* FeAlGe (I4mm, #107): PBEsol+DMFT γ 26.181 mJ/(mol K²)
* VSi2 (Fm-3m, #225): PBEsol+DMFT γ 14.763 mJ/(mol K²) [experimental value: VSi2 (P6222): Sommerfeld coefficient 6.06 mJ/(mol K²) (low-temperature specific heat)]
* TiAg3 (P6_3/mmc, #194), ε_biax = +2% in the (0001) plane: PBEsol+DMFT γ 20.540 mJ/(mol K²)
* Co2Ni9As (P4/mmm, #123), ε_biax = -2.4% in the (001) plane: PBEsol+DMFT γ 221.4 mJ/(mol K²)